DFT results

Zr$_{8}$O$_{2}$N$_{3}$ (space group No. 12); r2SCAN meta-GGA; conventional cell volume (26 atoms): 385.6 Å³
Bi$_{2}$Sr$_{5}$O$_{2}$ (space group No. 123); HSE06 hybrid DFT; conventional cell volume: 260.1 Å³; number of formula units Z: 1; volume per atom: 28.90 Å³